Simulation summary

We ran r2SCAN shifted to the HSE06 gap on CaCuTeO5 (C2/c) and found that its RI at 589 nm (vibration direction 7° from a) is 1.93, its index of refraction at 589 nm almost perpendicular to the ab-plane is 1.96 and its RI at 589 nm (along b) is 2.07. We ran r2SCAN on CaPtGe3 (I4mm) and found that its bulk modulus K is 93 GPa. We ran r2SCAN on the ScHf3Co8(11-26) surface (R3m) and found that its surface energy γ is 2.4 J m⁻². We ran r2SCAN+U on MgFe2Mo2O8Cl2 (C2/m) and found that its occupation n_3d per Fe atom is 6.1, its occupied Fe 3d band centre relative to the VBM is -3.43 eV, its occupation n_4d per Mo atom is 3.4, its occupied Mo 4d band centre relative to the VBM is -5.51 eV, its occupation n_2p per O atom is 4.9 and its occupied O 2p band centre relative to the VBM is -3.98 eV. We ran r2SCAN+rVV10 on K3LaPr2Te6 (C2/m) (remark: 4f levels left out) and found that its energy above the convex hull is 0.0 meV per atom, its density is 4.78 g/cm^3 and its formation energy per atom including spin-orbit coupling is -1.685 eV atom⁻¹. When MgCd4Te5 (I-4m2) is calculated with r2SCAN+rVV10 and r2SCAN, the Fröhlich α (electrons) is 0.365, the electron polaron binding energy is 8.1 meV, the e⁻ polaron eff. mass is 0.12 m0, the Fröhlich polaron coupling constant for holes is 0.780, the hole polaron binding energy is 17 meV and the average LO phonon energy is 22 meV. We ran r2SCAN on Pd5SnSi (P4/mmm) and found that its ħω_p,a is 3.5 eV and its c-axis plasma frequency is 3.7 eV. We ran LDA on chromium(VI) fluoride (CrF6) (R-3) (at 2 GPa) (remark: without LO-TO splitting) and found that its highest-frequency Γ mode without LO–TO splitting is 715 1/cm. We ran r2SCAN on HfAuSi (Cmcm) and found that its DOS(EF) is 0.36 per eV per atom. We ran r2SCAN on Ti5Ir6Zn (Immm) and found that its DOS(EF) is 0.72 per eV per atom. When Ru migration by the vacancy mechanism in W (Im-3m) (bcc, on W's site, paired with a vacancy of W) is calculated with r2SCAN, the 3D migration energy barrier Em is 1.86 eV, the energy at the top of the highest solute-atom jump is 1.50 eV, the Ea for diffusion is 5.03 eV, the vacancy formation energy (Evf) is 3.67 eV and the impurity-vacancy binding energy (positive for attraction) is 0.50 eV. When W (α, Im-3m) is measured, the activation energy of diffusion is 391.5 kJ/mol (for Ru, 1573 to 2298 K, interdiffusion at 5 at.% Ru, from highest temperatures). We ran r2SCAN on the Cr3Rh(110) surface (Pm-3n) (outermost layer a half-occupied layer of Rh, subsurface Cr) and found that its surface energy γ is 2.2 J m⁻².